First-principles data

Crystal & Symmetry & Case & Functional & Remark & Result & observed \\
\hline
Ga$_{8}$SbAs$_{7}$ & F-43m & mobile holes (h⁺) & r2SCAN + spin-orbit coupling & The undoped crystal's own electrons and holes change the coefficient by 10 μV/K or more up to 10¹⁸ per cm³ at 600 K and up to 10¹⁹ at 900 K, and the second set's often at heavier doping and lower temperature too. Those values, of which some even have their sign reversed, hang on the gap, and on giving electrons and holes the same relaxation time. r2SCAN usually makes a gap too narrow. HSE06 gives these bands a gap of 0.83 eV & Seebeck coefficient (1e+18 cm⁻³ doping, 300 K) 419 μV K⁻¹; Seebeck coefficient (1e+19 cm⁻³ doping, 300 K) 229 μV K⁻¹; Seebeck coefficient (1e+20 cm⁻³ doping, 300 K) 88 μV K⁻¹; Seebeck coefficient (1e+21 cm⁻³ doping, 300 K) 35 μV K⁻¹ & - \\
La2W2O9 & P-1 & V on W's site, site 2i at 0.34 0.35 0.8, in the growth that favours it most & r2SCAN with HSE06 band edges & - & formation energy in the 0 charge state with the Fermi level at the valence band maximum 1.70 eV; formation energy in the -1 charge state with the Fermi level at the valence band maximum 3.08 eV; formation energy in the -2 charge state with the Fermi level at the valence band maximum 6.68 eV & - \\
K$_{2}$Rh$_{2}$GeO$_{6}$ & C2/m & - & r²SCAN & - & K 3p orbital occupancy per atom 5.9; K 3p-band center vs. VBM (occupied states) -13.56 eV; Rh 4d orbital occupancy per atom 7.3; Rh 4d-band center vs. VBM (occupied states) -2.01 eV; Ge 4s orbital occupancy per atom 0.7; Ge 4s-band center vs. VBM (occupied states) -7.81 eV & - \\
CaGeSeO6 & P312 & at 600 K & r²SCAN & - & median speed of heat-carrying phonons along the lowest-κ direction 2.2 km s⁻¹; median lifetime of the phonons responsible for heat conduction along the hardest heat-flow direction 6.0 ps & - \\
cubic silver(110)/tungsten(110) [Pm-3n] stack & - & - & r2SCAN+rVV10 & - & ideal work of separation (W$_{sep}$) 3.15 J/m2; shortest interfacial contact distance 2.71 Å; work function of Ag minus that of W -0.524 eV & - \\
Fr$_{2}$GeS$_{3}$ & C2/m & - & r2SCAN+rVV10 & - & Ge-site V$_{zz}$ -9.25 ×10²¹ V/m²; Ge-site field-gradient asymmetry parameter 0.86; absolute value of eQV_zz/h at the germanium nucleus 43.8 MHz; highest Ge NQR frequency 6.85 MHz & - \\
Mg$_{3}$WO$_{6}$ & P2$_{1}$/c & - & GW (G0W0 from r2SCAN) & - & theoretical smallest direct band-gap energy E$_{g}$,dir 5.35 eV; QP weight at the VBM 0.76; quasiparticle weight at the conduction band minimum 0.80; theoretical E$_{g}$ (with SOC) 5.28 eV; theoretical minimum vertical band gap in the presence of SOC 5.28 eV & - \\
Li2SrTiSe4 & I-42m & - & r²SCAN & - & mass per unit volume 3.90 g/cc; signed distance to the hull of all other phases (positive above) 46 meV atom⁻¹; E$_{coh}$ per atom 4.04 eV per atom & - \\
InB$_{5}$P$_{3}$As$_{3}$ & Cm & [100], [010] shear strain component = +4.5% & HSE & - & theoretical bandgap energy 0.00 eV & - \\
Sr$_{2}$GaSiP & P2$_{1}$/m & O$_{\mathrm{P}}$ & r2SCAN+rVV10 with HSE06 band edges & further charges may be stable & (+1/0) donor level above the valence band 0.43 eV; (+1/0) donor level below the conduction band 0.01 eV & - \\
RbTiSbO$_{4}$ & P2$_{1}$/m & - & r²SCAN & - & E(VB) − E(VB−1) 0.48 eV & - \\
hexagonal zinc(II) selenide & - & uniaxial strain ∥ [11-20]: -3% & SOGGA11 & - & electron effective mass m* 0.14 m₀ & unstrained ZnSe (cubic, F-43m): electron mass = 0.17 m_e \\